We ran r²SCAN+rVV10 on Zn2Y5Te2 in Cmce and found that its DOS at the Fermi level is 0.63 per eV per atom.

When Cu4BaSbAs2 in P4/mmm is calculated with r²SCAN, the 5d-projected local density of states at the Fermi level per eV per barium atom is 0.19, the 3d-projected local density of states at the Fermi level per eV per copper atom is 0.17, the 5s-projected local density of states at the Fermi level per eV per antimony atom is 0.014, the 5p-projected local density of states at the Fermi level per eV per antimony atom is 0.70, the 4s-projected local density of states at the Fermi level per eV per arsenic atom is 0.017 and the 4p-projected local density of states at the Fermi level per eV per arsenic atom is 0.46.

When MgZnHfO4 in Imma is calculated with r²SCAN, the wavenumber of the lowest-lying optical phonon at the Brillouin zone centre (negative if imaginary) is 71.08 cm-1.

We ran r²SCAN on Ga3PtY3Si2 in P-62m and found that its ρ × λ (worst axis) is 22.6 ×10⁻¹⁶ Ω m².

When PdTlSe in C2/m is calculated with PBEsol+DMFT, the largest long-lived d-shell local moment in the paramagnetic state is 0.000 Bohr magnetons, the maximum equal-time d-shell moment is 0.846 Bohr magnetons and the m*/m_band is 1.008.

When V2CdO6 in Pbcn is calculated with r²SCAN, the enthalpy of formation is -2.28 eV atom⁻¹.

When Zr2ThBaON4 in P4/mmm is calculated with HSE06, the theoretical lowest direct bandgap is 1.34 eV.

When Al2Cs2Sb2S in C2/m is calculated with HSE06, the theoretical minimum direct band gap is 1.566 eV.

We ran r²SCAN on Ag3CsF6 in P1 and found that its closest Ag–F contact distance is 2.08 angstrom and its closest Cs–F contact distance is 2.92 angstrom.

We ran r²SCAN on NpAgBaO5 in C2/c and found that its enthalpy of formation is -2.41 eV atom⁻¹.

When PdCa3Sb3 in C2/m is calculated with r²SCAN+rVV10, the zz component of the Pd electric-field-gradient tensor in its principal axis system is 2.95 ×10²¹ V/m², the asymmetry parameter of the electric field gradient at Pd is 0.41, the modulus of the palladium nuclear quadrupole coupling e²Qq/h is 47.0 MHz and the highest zero-field quadrupole resonance frequency of the Pd nuclei is 13.7 MHz.

We ran r²SCAN on a random alloy of Cu2SiSe2.25S0.75 in Cc and found that its mean atomic volume is 19.8 Å^3/atom.

We ran r²SCAN + spin-orbit coupling on electrons in MoBi2O6 in Pca21 and found that its Seebeck coefficient α for a doping density of 1e+18/cm³ at 300 K is -592 μV K⁻¹, its Seebeck coefficient α for a doping density of 1e+19/cm³ at 300 K is -396 μV K⁻¹, its Seebeck coefficient α for a doping density of 1e+20/cm³ at 300 K is -213 μV K⁻¹ and its Seebeck coefficient α for a doping density of 1e+21/cm³ at 300 K is -72 μV K⁻¹.

We ran r²SCAN on Pd6PtAg in P4/mmm and found that its DOS at the Fermi level (SOC included) is 1.21 per eV per atom.

We ran r²SCAN on ordered Sr0.7Ca0.3 in C2/m and found that its modulus of rigidity is 8.4 GPa, its modulus of elasticity in tension is 21.1 GPa, its Poisson's coefficient ν is 0.25, its density ρ is 2.35 g/cm³, its bulk modulus (K) is 14.0 GPa and its universal anisotropy index A^U is 3.4.

When Lu5Gd3O12 in P1 is calculated with r²SCAN, the E_VBM − E_VBM(opposite spin) is 0.07 eV and the conduction band edge splitting ΔEc between spin channels is 0.02 eV.

When the (110) surface of ScHf3N4 in Pm-3m (ending in half a plane of Hf2N2 over ScHfN2) is calculated with r²SCAN, the workfunction is 2.49 eV.

When Ru3MnV4 in P4/mmm is calculated with r²SCAN, the 3d-projected local density of states at the Fermi level per eV per vanadium atom is 1.08, the 3d-projected local density of states at the Fermi level per eV per manganese atom is 0.47 and the 4d-projected local density of states at the Fermi level per eV per ruthenium atom is 0.58.

When the (0001) face of Sb3Se4 in R-3m is calculated with r²SCAN+rVV10, the workfunction is 4.60 eV.

We ran r²SCAN on GdPaO4 in R-3m and found that its E above hull is 0.0 meV/atom, its cohesive energy of the solid is 7.60 eV atom⁻¹, its density ρ is 9.43 g/cm³ and its energy of formation including the spin-orbit interaction is -3.986 eV atom⁻¹.

We ran HSE06 on BiRbCs2F6 in Fm-3m and found that its electronic contribution to the dielectric constant is 2.21, its refr. index is 1.49, its birefringence is 0.000, its sub-gap reflectivity R is 0.038 and its electronic contribution to the polarizability is 16.2 Å³ per formula unit.

When Ga2Pd5YLa in P4/mmm is calculated with r²SCAN, the 5d-projected local density of states at the Fermi level per eV per lanthanum atom is 0.46, the 4f-projected local density of states at the Fermi level per eV per lanthanum atom is 0.042, the 4d-projected local density of states at the Fermi level per eV per yttrium atom is 1.11, the 4d-projected local density of states at the Fermi level per eV per palladium atom is 0.23, the 4s-projected local density of states at the Fermi level per eV per gallium atom is 0.034 and the 4p-projected local density of states at the Fermi level per eV per gallium atom is 0.55.

We ran r²SCAN on ordered MoPtS2.5Te1.5 in P3m1 and found that its theoretical band gap is 0.00 eV.

When Si64Se in P-43m is calculated with r²SCAN, the DOS at the Fermi level is 0.10 per eV per atom.